| crystal | space group | case | functional | calculated bandgap [eV] |
|---|---|---|---|---|
| BaSI | C2/m | - | DFT-HSE06 | 2.26 |
| Ti3Pt5 | Fmmm | - | DFT-r2SCAN | 0.00 |
| Tl2BaTa2O7 | I4/mmm | - | DFT-HSE06 | 3.00 |
| La2VAsO8 | I-4m2 | - | DFT-HSE06 | 5.21 |
| C14H15NO5 | P1 | - | DFT-HSE06 | 3.67 |
| ThMgPN | P4/nmm | - | DFT-HSE06 | 1.87 |
| AcMgPbI | R-3m | - | r2SCAN+rVV10 | 0.79 |
| ScPt6Ag | P4/mmm | -0.8% biaxial strain in the (001) plane | DFT-PBEsol | 0.00 |
| Ti4CrN5 | R-3m | on the lattice of Hf4CrN5 | BEEF-vdW | 0.00 |
| Sr3FeNb2O9 | P-3m1 | - | PBEsol+DMFT | 1.16 |
| SrMnSbF | P4/nmm | - | DFT-HSE06 | 1.46 |
| Sr3CaB8O16 | P-1 | - | DFT-HSE06 | 7.48 |